According to r2SCAN, the (100) surface of rock-salt SnP (space group Fm-3m) (ending in SnP over SnP) has a surface energy per unit area of 0.47 J/m².
At the r2SCAN level, Co₂FePd₂Pt (space group Amm2, orthorhombic) shows a formation energy of -0.10 eV atom⁻¹.
At the r2SCAN with spin–orbit coupling level, FeNi2Cu (space group R-3m) shows a μ_orb of Ni (spins ∥ c) of 0.048 μB and a mL(Ni) with spins along the a direction of 0.045 μB.
At the PBEsol level, the (01-12) surface of Mo4N2H (space group R3m) shows a surface energy per unit area of 2.63 J/m².
At the r2SCAN level, Ag₂O₁₂SrV₄ (space group P4/nbm, tetragonal) shows a n(Ag 4d) per atom summed over filled states of 9.8, a DOS-weighted average of E − E_VBM over occupied Ag 4d states of -1.39 eV, a n(V 3d) per atom summed over filled states of 2.9, a DOS-weighted average of E − E_VBM over occupied V 3d states of -4.15 eV, a n(O 2p) per atom summed over filled states of 4.8 and a DOS-weighted average of E − E_VBM over occupied O 2p states of -3.29 eV.
At the HSE06 with spin–orbit coupling level, n-type carriers in copper silver sulfide (space group Pnma, orthorhombic) shows a Seebeck coefficient at 900 K and a carrier concentration of 1e+18 cm⁻³ of -659 μV K⁻¹, a Seebeck coefficient at 900 K and a carrier concentration of 1e+19 cm⁻³ of -467 μV K⁻¹, a Seebeck coefficient at 900 K and a carrier concentration of 1e+20 cm⁻³ of -285 μV K⁻¹ and a Seebeck coefficient at 900 K and a carrier concentration of 1e+21 cm⁻³ of -137 μV K⁻¹.
According to r2SCAN, Al₉Ca₃Pd₂ (space group Immm, orthorhombic) has a 44 component of the elastic stiffness tensor in Voigt notation of 49.1 GPa, a 55 component of the elastic stiffness tensor in Voigt notation of 59.9 GPa and a 66 component of the elastic stiffness tensor in Voigt notation of 61.8 GPa.
At the r2SCAN level, ordered V₂In₀.₅Al₀.₅N (space group P6̄m2, hexagonal) shows an absolute value of eQV_zz/h at the aluminum nucleus of 13.8 MHz, a frequency of the uppermost Al NQR line of 4.13 MHz, a Vzz(N) of 0.27 ×10²¹ V/m², a ηQ(N) of 0.47, an absolute value of eQV_zz/h at the nitrogen nucleus of 0.135 MHz and a frequency of the uppermost N NQR line of 0.117 MHz.
At the r2SCAN+rVV10 level, PdIn2I8 (space group C2/m) shows a magnetic moment of 0.00 μB/atom.
At the r2SCAN with HSE06's opening level, amorphous SiO2/largely crystalline HfO2 with an oxide layer of 75% Na and 25% In (remark: a learned potential made the glass) shows a theoretical band gap of the slab of 4.231 eV.
According to LDA, ordered PbS₀.₄Se₀.₄Te₀.₂ (space group C2/m, monoclinic) (remark: doubtful) has a hole effective mass (harmonic mean over directions) of 0.104 m_e.
At the r2SCAN level, Al₃O₆Y (space group C2/c, monoclinic) (T = 600 K) shows a wavenumber below which modes carry 50% of the heat in a polycrystal with 100 nm grains of 102 cm^-1 and a wavenumber below which modes carry 90% of the heat in a polycrystal with 100 nm grains of 435 cm^-1.